DFT results

tetragonal CdFe2O4 (cadmium iron oxide) (I4_1/amd, #141) | PBEsol | unit cell volume (Z = 4): 324.3 Å³
Sc5Al2As7 (C2/m) | SevenNet-l3i5 (machine-learned potential) | cell volume V: 564.1 Å³ | number of atoms in the cell: 28 | volume per atom: 20.15 Å³
Ba2Bi2O2Se3 (C2/m) | r²SCAN | unit-cell volume (Z = 2): 485.3 Å³
rock-salt barium monotelluride | PBEsol | unit cell volume (Z = 4): 334.7 Å³
trigonal TaTi7N4 (P3m1, #156) | MACE-MPA-0 (machine-learned potential) | cell volume V: 149.9 Å³ | number of formula units Z: 1 | volume per atom: 12.49 Å³
PtAg5 (P-6m2) | EAM (force field) | unit-cell volume (6 atoms): 99.13 Å³
cubic MnGa4 (Im-3m, #229) | MACE-MPA-0 (machine-learned potential) | conventional cell volume: 179.0 Å³ | number of atoms in the cell: 10
Hg6AsP3Cl4 (P1) | HSE06+D3 | unit cell volume (Z = 1): 395.2 Å³ | volume per atom: 28.23 Å³
carobbiite (potassium fluoride) | vdW-DF2 | unit cell volume: 156.9 Å³ | number of formula units Z: 4 | volume per atom: 19.61 Å³
Mg2SI2 (P-3c1) | r²SCAN+rVV10 | unit cell volume (Z = 14): 1918 Å³
rhombohedral NiIrZnGa (R3m, #160) | r²SCAN | conventional cell volume (hexagonal axes): 307.9 Å³ | number of atoms in the cell: 24 | volume per atom: 12.83 Å³
tetragonal Cd4SSeTe2 (I-42m, #121) | PET-MAD-S 1.6 (machine-learned potential) | cell volume V: 496.2 Å³ | number of formula units Z: 2